Simulation summary

| Formula | Symmetry | Case | Method | E_ads(O) from RPBE [eV] |
|---|---|---|---|---|
| BaAl₂Ge₂ (103) | No. 139 | slab: large | RPBE | -0.407 |